First-principles data

formula, symmetry, theory, remark, result
CsHS, I4/m, r2SCAN-L, -, unit cell volume (Z = 8) 616.8 Å³
neodymium europium vanadium selenide Nd2EuVSe6, P-3m1, r2SCAN, -, unit cell volume (10 atoms) 264.1 Å³
hafnium zirconium oxide HfZrO4, Pmmn, PET-OMat-S (machine-learned potential), -, volume of the unit cell (12 atoms) 136.8 Å³
CsYTe3O8, R-3, PBE0, -, "volume of the conventional unit cell (hexagonal axes, Z = 6) 1360 Å³"
cobalt cadmium hydride CoCdH3, Pm-3m, r2SCAN, -, cell volume (5 atoms) 39.55 Å³; volume per atom 7.910 Å³
barium gold copper arsenide Ba3Au2Cu2As4, P-3m1, MACE-MPA-0 (machine-learned potential), -, cell volume (Z = 1) 286.7 Å³
ZnCNi3, Pm-3m, r2SCAN, -, cell volume 52.21 Å³; number of atoms in the cell 5
Ti2RuNiAl2, P-6m2, SevenNet-l3i5 (machine-learned potential), -, unit-cell volume (Z = 1) 86.57 Å³
gallium aluminum arsenide Ga5AlAs6, C222, MACE-MPA-0+D3(BJ) (machine-learned potential), -, unit cell volume (24 atoms) 548.1 Å³
Ti-Ta-Ni compound Ti2TaNi, P4/mmm, r2SCAN, -, volume of the conventional unit cell (4 atoms) 62.08 Å³
lanthanum iridium palladium silicide La2Ir3PdSi4, P-4m2, r2SCAN, -, unit-cell volume (10 atoms) 178.3 Å³
chromium beryllium boride CrBeB, Cmcm, PBE, -, volume of the unit cell (12 atoms) 102.6 Å³
hafnium titanium bismuth arsenide Hf3TiBi2As2, P3m1, PET-MAD-S 1.6 (machine-learned potential), -, unit cell volume 173.7 Å³; number of formula units Z 1
La-Ir-Zn compound La2IrZn, P2_1/m, r2SCAN, -, cell volume 204.5 Å³; number of formula units Z 2
cubic antiperovskite Li3OCl, -, LDA, -, unit cell volume (Z = 1) 54.28 Å³; volume per atom 10.86 Å³
EuZn2SiGe, Cmcm, PET-OMat-S (machine-learned potential), -, unit cell volume (20 atoms) 387.1 Å³
chalcopyrite CuAlTe2, -, SCAN, -, unit cell volume (Z = 4) 432.8 Å³; volume per atom 27.05 Å³
Co-Ir compound Co2Ir, P-6m2, r2SCAN, not the ground state; doubtful, cell volume (6 atoms) 73.67 Å³
Mn2STe, R3m, PET-OMat-S (machine-learned potential), -, cell volume V (hexagonal axes) 316.4 Å³; number of atoms in the cell 12
Cs2CdGeS2O2, C2, PBEsol, -, unit cell volume 402.1 Å³; number of formula units Z 2
ZnPSeS2, C2/m, HSE06+D3, -, unit cell volume (Z = 4) 427.7 Å³
Cu4SiP10, R3m, MACE-MPA-0 (machine-learned potential), -, volume of the unit cell (hexagonal axes) 756.5 Å³; number of atoms in the cell 45
BiTa2Ge2Sb, P4mm, PBE, -, volume of the unit cell 122.2 Å³; number of formula units Z 1; volume per atom 20.36 Å³
Ti4CdSiC2, P-6m2, PBEsol, -, cell volume V 108.5 Å³; number of atoms in the cell 8